At the r²SCAN level, UMn4Al8 in I4/mmm shows a magnetisation of 0.46 T and a spin polarisation at Fermi level of -36 %.

According to r²SCAN, FeCuSb6 in C2/m has a magnetisation of 0.033 T and a spin polarisation at Fermi level of 18 %.

According to r²SCAN+U, Ti2OF5 in Imm2 has a magnetisation of 0.10 T.

According to r²SCAN, Mg3ZrCo8 in P3m1 has a magnetisation of 0.87 T and a spin polarisation at Fermi level of -55 %.

At the r²SCAN+U level, Ni2YSr3O8 in Amm2, #38 shows a magnetisation of 0.067 T and a spin polarisation at Fermi level of 100 %.

At the r²SCAN+U level, Mn3Cr2Ge3O12 in Ia-3d shows a magnetisation of 1.12 T. When it is measured, the saturation moment per atom is 0.51 μB (garnet, extrapolated to 0 K; not saturated at 60 kOe).

At the r²SCAN level, Sc2ZrCoCu2Al3 in Amm2 shows a magnetisation of 0.080 T and a spin polarisation at Fermi level of -9 %.

At the r²SCAN level, KRu2P4O14 in P-1, #2 shows a magnetisation of 0.13 T and a spin polarisation at Fermi level of -100 %.

According to r²SCAN, La8O3N4 in C2/m has a magnetisation of 0.048 T and a spin polarisation at Fermi level of -25 %.

At the r²SCAN level, Al4ZnTi5 in P4/mmm, #123 shows a magnetisation of 0.14 T and a spin polarisation at Fermi level of -1 %.

At the r²SCAN+rVV10 level, Np2LaNa3Se6 in C2/m, #12 shows a magnetisation of 0.29 T.

At the r²SCAN level, orthorhombic MnBiO3 shows a magnetisation of 0.79 T and a spin polarisation at Fermi level of 100 %. Experiment gives MnBiO3 (perovskite) a saturation moment per atom of 0.72 μB.